Calculated properties

## TiAl3-type InPd$_{3}$ (I4/mmm)
GGA-PBEsol results
volume of the conventional unit cell: 125.3 Å³
number of atoms in the cell: 8

## ZnWO$_{4}$ (zinc tungstate) (P2/c)
HSE06 results
volume of the conventional unit cell: 133.2 Å³
number of formula units Z: 2